{"formula": "CaTi4O8", "sg": "P-1", "xc": "r2SCAN+U", "density [g/cm³]": 3.45, "energy above competing phases [meV/atom]": 76}
{"formula": "Mn5Si3-type Si₃Zr₅", "sg": "P6₃/mcm", "xc": "DFT (r2SCAN)", "shear modulus [GPa]": 89, "Young's modulus [GPa]": 218, "measured": "Young's modulus 220 GPa"}
{"formula": "Sr2TaP2", "sg": "C2/m", "xc": "DFT (r2SCAN)", "largest atomic moment [μB]": 0.19, "magnetisation [T]": 0.00, "size of the spin polarisation at Fermi level [%]": 0.00, "lead of parallel spins over the best other order [meV per magnetic atom]": -4}
{"formula": "FeKNiO₈P₂", "sg": "P2₁/c", "xc": "r2SCAN+U", "net moment [μB/atom]": 0.2}
{"formula": "MoPt₃ intermetallic", "sg": "P4/mmm", "xc": "DFT (r2SCAN)", "states at Fermi level with spin-orbit coupling [per eV per atom]": 0.75}
{"formula": "strontium aluminum sulfide (Sr₃Al₂S₆)", "sg": "Pbam", "xc": "DFT (r2SCAN)", "energy of formation [eV/atom]": -1.9}
{"formula": "quadruple perovskite Cu₃Fe₄O₁₂Sr", "sg": "Im-3", "xc": "hybrid DFT (HSE06)", "calculated band gap [eV]": 0.0}
{"formula": "FePtPdNi5", "sg": "P4/mmm", "case": "Co substituting for Ni (next to 4 Fe and 8 Ni), 1 in 20", "xc": "DFT (r2SCAN)", "substitution energy [eV]": 0.2}